Formula	Space group	Method	Average Bader volume of Xe [Å3]	Average Bader volume of N [Å3]	Average Bader volume of O [Å3]	Average Bader volume of F [Å3]
XeNO3F	P21/c	r2SCAN+rVV10	30.9	5.3	14.4	15.0